Computed values

Within PBEsol, the indium bismuth arsenide In$_{4}$Bi$_{3}$As [P$\bar{4}$3m, cubic] is found to have a unit cell volume (Z = 1) of 282.4 Å³ and a volume per atom of 35.30 Å³.
Within r2SCAN, MnPd2Cu [Fm-3m] is found to have a unit cell volume of 224.6 Å³, a number of atoms in the cell of 16 and a volume per atom of 14.04 Å³.
Within SevenNet-l3i5 (machine-learned potential), lutetium niobate (LuNbO$_{4}$) [P2$_{1}$, monoclinic] is found to have a unit cell volume of 143.9 Å³ and a number of formula units Z of 2.
iron(II) sulfide (FeS) [P6$_{3}$/mmc, hexagonal] was studied in LAK, where its unit cell volume equals 53.58 Å³, its number of formula units Z equals 2 and its volume per atom equals 13.39 Å³.
the Li-Mg-Pd-Hg compound LiMgPdHg [F$\bar{4}$3m, cubic] was studied in PBE, where its unit cell volume (Z = 4) equals 277.8 Å³ and its volume per atom equals 17.36 Å³.
Within SCAN+rVV10, TaSiTe [P4/nmm, tetragonal] is found to have a unit cell volume (Z = 2) of 124.5 Å³.
Within PBEsol, Sn$_{3}$GeO$_{8}$ [R$\bar{3}$, rhombohedral] is found to have a unit cell volume (hexagonal axes, 36 atoms) of 395.0 Å³.
the Fe-Al compound Fe$_{7}$Al [I4/mmm, tetragonal] was studied in LDA, where its unit cell volume (Z = 2) equals 169.0 Å³.
Within r2SCAN, TiTaNiAl5 [P2] is found to have a unit cell volume (Z = 1) of 120.2 Å³.
Within rVV10, CaSb$_{2}$F$_{12}$ [C2, monoclinic] is found to have a unit cell volume (30 atoms) of 441.0 Å³.
Within PBEsol, the Ti-Pd compound Ti$_{5}$Pd [P4/mmm, tetragonal] is found to have a unit cell volume (6 atoms) of 96.94 Å³.
Within PW91, AuCu3-type YIn3 [Pm-3m] is found to have a unit cell volume of 100.8 Å³ and a number of formula units Z of 1.
Sc2TiCu3 [Cmmm] was studied in HSE06 (remark: doubtful), where its unit cell volume (Z = 2) equals 199.4 Å³ and its volume per atom equals 16.62 Å³.
the zirconium tin tungsten nitride ZrSnW$_{2}$N$_{6}$ [P1, triclinic] was studied in r²SCAN+rVV10, where its unit cell volume (Z = 8) equals 1205 Å³.
CoPt2NiSi4 [Pm] was studied in r2SCAN, where its unit cell volume (Z = 1) equals 107.0 Å³.
CsLiRuF6 [P312] was studied in r2SCAN, where its unit cell volume equals 159.0 Å³, its number of formula units Z equals 1 and its volume per atom equals 17.67 Å³.
the Mg-Ni-Ga-Al compound MgNiGa$_{2}$Al$_{11}$ [I4mm, tetragonal] was studied in r2SCAN, where its unit cell volume equals 470.7 Å³ and its number of formula units Z equals 2.
Within LDA, rutile tin dioxide [P4$_{2}$/mnm, tetragonal] is found to have a unit cell volume (6 atoms) of 73.12 Å³.
Within PBEsol, palladium(II) selenide (PdSe) [F$\bar{4}$3m, cubic] is found to have a unit cell volume (Z = 4) of 176.0 Å³ and a volume per atom of 22.00 Å³.
C54 titanium disilicide was studied in PBE, where its unit cell volume equals 340.3 Å³, its number of formula units Z equals 8 and its volume per atom equals 14.18 Å³.
Within r²SCAN+U, the lithium thallium manganese fluoride LiTl$_{9}$Mn$_{3}$F$_{24}$ [R3m, rhombohedral] is found to have a unit cell volume (hexagonal axes, 111 atoms) of 1868 Å³ and a volume per atom of 16.83 Å³.
Within r²SCAN+D4, beta-zinc oxalate is found to have a unit cell volume (14 atoms) of 142.2 Å³.
Within PET-MAD-S 1.6 (machine-learned potential), HgGe2SnS4 [Cmmm] is found to have a unit cell volume (Z = 2) of 341.8 Å³ and a volume per atom of 21.36 Å³.
Within PBEsol, Sc3In3TiSe8 [R-3m] is found to have a unit cell volume (hexagonal axes) of 1100 Å³, a number of atoms in the cell of 45 and a volume per atom of 24.45 Å³.
the Cd-Pt-Ni-Zn compound CdPtNiZn [I$\bar{4}$m2, tetragonal] was studied in PET-OMat-S (machine-learned potential), where its unit cell volume (8 atoms) equals 120.4 Å³ and its volume per atom equals 15.06 Å³.
the cesium mercury iodide Cs$_{2}$Hg$_{3}$I$_{8}$ [Cm, monoclinic] was studied in optB88-vdW, where its unit cell volume equals 1175 Å³ and its number of formula units Z equals 2.
Within PBE+D3(BJ), Sc$_{3}$B$_{5}$N$_{8}$ [P3m1, trigonal] is found to have a unit cell volume of 159.7 Å³ and a number of formula units Z of 1.
Within HSE06, the lead titanium oxide PbTi$_{3}$O$_{7}$ [P2$_{1}$/m, monoclinic] is found to have a unit cell volume of 321.0 Å³ and a number of atoms in the cell of 22.
WLiSiN$_{3}$ [P6$_{3}$mc, hexagonal] was studied in r2SCAN, where its unit cell volume equals 116.8 Å³, its number of formula units Z equals 2 and its volume per atom equals 9.730 Å³.
Within MACE-MPA-0 (machine-learned potential), the Mn-Fe-Pd-Pt compound MnFePdPt$_{5}$ [Amm2, orthorhombic] is found to have a unit cell volume (16 atoms) of 241.4 Å³ and a volume per atom of 15.09 Å³.
Within PBEsol, the Pt-Cu-Ag compound Pt$_{2}$Cu$_{3}$Ag$_{3}$ [Fmmm, orthorhombic] is found to have a unit cell volume (32 atoms) of 457.1 Å³.
InO(OH) [P213] was studied in r²SCAN+rVV10, where its unit cell volume (Z = 4) equals 151.0 Å³.